First-principles data

Formula  Symmetry  System  Method  Remark  Barrier to splitting gaseous H2 in RPBE [eV]
TiCo$_2$B$_4$  Immm  (112) surface plane  RPBE  on (112), nearest to Co  0.12